Calculated properties

## magnesium scandium sulfide thiospinel, scandium on the magnesium site (Sc<sub>Mg</sub>)
r²SCAN with HSE06 band edges results
transition level above valence band (+1/0): 2.59 eV
transition level below conduction band (+1/0): 0.04 eV

## rubidium tetrabromoaurate(III) (RbAuBr<sub>4</sub>) (P2<sub>1</sub>/c, #14), bromine vacancy (V<sub>Br</sub>), 4e site (0.46, 0.7, 0.33)
HSE06 results
transition level above valence band (+1/0): 0.85 eV
transition level below conduction band (+1/0): 1.59 eV
transition level above valence band (0/-1): 2.19 eV
transition level below conduction band (0/-1): 0.25 eV

## non-crystalline GeO (atomic ratio Ge:O = 33.3:66.7), interstitial silver atom (Ag<sub>i</sub>), site-averaged
HSE06 results
remark: this method failed its lab check; a learned potential made the glass
transition level above valence band (+2/+1): 0.02 eV
transition level below conduction band (+2/+1): 5.20 eV
transition level above valence band (+1/0): 4.72 eV
transition level below conduction band (+1/0): 0.50 eV
transition level above valence band (0/-1): 3.89 eV
transition level below conduction band (0/-1): 1.33 eV

## m-hafnium(IV) oxide, pair made of a sulfur atom occupying an oxygen lattice site and a strontium atom occupying a hafnium lattice site (S<sub>O</sub>–Sr<sub>Hf</sub>)
HSE06 results
transition level above valence band (+2/0): 2.09 eV
transition level below conduction band (+2/0): 3.60 eV
transition level above valence band (0/-2): 2.61 eV
transition level below conduction band (0/-2): 3.08 eV

## Sn<sub>3</sub>Ba<sub>2</sub>O<sub>8</sub> (C2/m, #12), nitrogen atom occupying an oxygen lattice site (N<sub>O</sub>), crystallographic site 4i, (x, y, z) = (0.09, 0, 0.4)
HSE06 results
transition level above valence band (+3/+2): 0.29 eV
transition level below conduction band (+3/+2): 3.58 eV
transition level above valence band (0/-1): 1.96 eV
transition level below conduction band (0/-1): 1.90 eV

## AlZnLa<sub>3</sub>S<sub>7</sub> (P6<sub>3</sub>, #173), lithium atom occupying a zinc lattice site (Li<sub>Zn</sub>)
DD-RSH-CAM results
transition level above valence band (+1/-1): 0.75 eV
transition level below conduction band (+1/-1): 2.93 eV

## C<sub>4</sub>H<sub>2</sub>Cl<sub>2</sub>N<sub>4</sub>O<sub>2</sub> (C2/c, #15), nitrogen vacancy (V<sub>N</sub>), Wyckoff site 8f, x = 0.15, y = 0.16, z = 0.02
DD-RSH-CAM results
remark: further charges may be stable
transition level above valence band (+1/0): 3.47 eV
transition level below conduction band (+1/0): 1.77 eV
transition level above valence band (0/-1): 3.83 eV
transition level below conduction band (0/-1): 1.41 eV

## Zn<sub>3</sub>YN<sub>3</sub> (P6<sub>3</sub>/mmc, #194), zirconium atom occupying an yttrium lattice site (Zr<sub>Y</sub>)
DD-RSH-CAM results
transition level above valence band (+1/0): 2.06 eV
transition level below conduction band (+1/0): 0.00 eV

## P2N6H10S (P21/c), S vacancy
r²SCAN+rVV10 with HSE06 band edges results
transition level above valence band (+2/+1): 0.97 eV
transition level below conduction band (+2/+1): 4.68 eV
transition level above valence band (+1/0): 1.30 eV
transition level below conduction band (+1/0): 4.35 eV
transition level above valence band (0/-1): 5.29 eV
transition level below conduction band (0/-1): 0.36 eV

## BaZn<sub>2</sub>As<sub>2</sub>O<sub>8</sub> (P2<sub>1</sub>/c, #14), chromium atom occupying a zinc lattice site (Cr<sub>Zn</sub>), 4e site (0.08, 0.69, 0.06)
r²SCAN with HSE06 band edges results
remark: further charges may be stable
transition level above valence band (0/-1): 4.08 eV
transition level above valence band (-1/-2): 4.41 eV
transition level below conduction band (-1/-2): 0.78 eV

## Sr2NdTaO6 (P21/c), F on O's site, site 4e at 0.18 0.04 0.27
r²SCAN with HSE06 band edges results
remark: further charges may be stable; 4f levels left out
transition level above valence band (+1/0): 4.84 eV
transition level below conduction band (+1/0): 0.43 eV

## ZnCa<sub>2</sub>N<sub>2</sub> (I4/mmm, #139), thulium atom occupying a calcium lattice site (Tm<sub>Ca</sub>)
r²SCAN with HSE06 band edges results
remark: further charges may be stable; 4f levels left out
transition level above valence band (+1/0): 1.47 eV
transition level below conduction band (+1/0): 0.18 eV

## β-trisilicon tetranitride, pair made of a carbon atom occupying a silicon lattice site and a phosphorus atom occupying a silicon lattice site (C<sub>Si</sub>–P<sub>Si</sub>)
PBE0 results
remark: C_Si–P_Si(-5) can rearrange into a lower defect; C_Si–P_Si(-5) has rearranged away from the named sites; the host may rearrange around C_Si–P_Si(-5); C_Si–P_Si(-5) may not be converged; some electrons of C_Si–P_Si(-5) may be the host's own
transition level above valence band (-3/-5): 5.68 eV

## calcium magnesium diphosphate (CaMgP<sub>2</sub>O<sub>7</sub>) (P-1, #2), vanadium atom occupying a magnesium lattice site
r²SCAN with HSE06 band edges results
remark: further charges may be stable
transition level above valence band (+2/+1): 1.48 eV
transition level below conduction band (+2/+1): 5.73 eV
transition level above valence band (+1/0): 3.37 eV
transition level below conduction band (+1/0): 3.84 eV
transition level above valence band (0/-3): 6.26 eV
transition level below conduction band (0/-3): 0.96 eV

## In<sub>2</sub>Ba<sub>3</sub>P<sub>4</sub> (C2/c, #15), oxygen atom occupying a phosphorus lattice site (O<sub>P</sub>), Wyckoff site 8f, x = 0.16, y = 0.09, z = 0.57
HSE06 results
remark: further charges may be stable
transition level above valence band (+1/-1): 1.12 eV
transition level below conduction band (+1/-1): 0.70 eV

## β-gallium monosulfide, interstitial hydrogen atom (H<sub>i</sub>)
HSE06 results
transition level above valence band (+1/-1): 1.29 eV
transition level below conduction band (+1/-1): 1.11 eV